Crystal, Symmetry, Theory, Result
In3AlSb4, P3m1, DFT (PBEsol), unit cell volume (8 atoms) 266.1 Å³
SnTe2, Pa-3, PET-OMat-S (machine-learned potential), unit cell volume 444.7 Å³; number of formula units Z 4
Si₅C₃, "P4̄3m, cubic", SCAN, unit cell volume 99.85 Å³; number of atoms in the cell 8
Ru₃NbTaW, "P4mm, tetragonal", r2SCAN+rVV10, unit cell volume 92.68 Å³; number of atoms in the cell 6
In₂CuP₅, "I4̄, tetragonal", DFT (r2SCAN), unit cell volume 336.5 Å³; number of atoms in the cell 16
BiLaCs₂S₄, "P2/m, monoclinic", PBEsol+D3(BJ), unit cell volume 235.2 Å³; number of atoms in the cell 8
CdSrO₂, "P3₁21, trigonal", MACE-MPA-0 (machine-learned potential), unit cell volume (12 atoms) 224.8 Å³; volume per atom 18.73 Å³
CsNa2Cl3, P-3m1, DFT-LDA, unit cell volume 151.3 Å³; number of atoms in the cell 6; volume per atom 25.22 Å³
VInO₄-III, -, r2SCANh, unit cell volume (24 atoms) 322.6 Å³
Hg3As4O12I2, C2/c, r2SCAN+rVV10, unit cell volume 1376 Å³; number of atoms in the cell 84
NbZnF₆, "P4₂/m, tetragonal", DFT (r2SCAN), unit cell volume 224.3 Å³; number of formula units Z 2
wurtzite GaSb, P63mc, DFT (r2SCAN), unit cell volume 114.9 Å³; number of atoms in the cell 4
Zn₄SSe₂Te, "P4̄m2, tetragonal", DFT (PBEsol), unit cell volume 183.0 Å³; number of formula units Z 1
PdLaGe₂Si, "I4mm, tetragonal", OFR2, unit cell volume (Z = 2) 192.2 Å³
antifluorite Na₂Se, -, AM05, unit cell volume (Z = 4) 318.5 Å³; volume per atom 26.54 Å³
FeLi₃N₂, "Ibam, orthorhombic", MACE-MPA-0 (machine-learned potential), unit cell volume 222.5 Å³; number of atoms in the cell 24; volume per atom 9.272 Å³